First-principles data

LiEr₃Ir₂ intermetallic (P3̄m1) by r2SCAN -> formation energy per atom -0.8 eV atom⁻¹
FeNbO4 (Pna21) by r2SCAN+U -> formation energy per atom -2.5 eV atom⁻¹
PtCuAl2 (I-4m2) by LDA (remark: doubtful: it includes the strain energy of another functional's geometry) -> formation energy per atom -0.6 eV atom⁻¹
VP4O12 (P21) by r2SCAN+U -> formation energy per atom -2.3 eV atom⁻¹
Ba₂SrAg₃Bi₄ intermetallic (P4̄m2) by r2SCAN+rVV10 -> formation energy per atom -0.6 eV atom⁻¹
Co2NiPd2Al5 (P-1) by SOGGA (remark: doubtful: it includes the strain energy of another functional's geometry) -> formation energy per atom -0.7 eV atom⁻¹
titanium vanadium carbide Ti₄VC₅ (I4/m) by r2SCAN -> formation energy per atom -0.9 eV atom⁻¹
ZrRh₄In₃ intermetallic (I4/mmm) by r2SCAN -> formation energy per atom -0.7 eV atom⁻¹
KLiSO4 (P63) by r2SCAN -> formation energy per atom -2.1 eV atom⁻¹
cesium lead chloride Cs₆PbCl₈ (R3̄) by r2SCAN+rVV10 -> formation energy per atom -2.1 eV atom⁻¹
Zr4GaSnC2 (P-6m2) by r2SCAN -> formation energy per atom -0.9 eV atom⁻¹
Ni₇Zn intermetallic (Fm3̄m) by r2SCAN -> formation energy per atom 0.0 eV atom⁻¹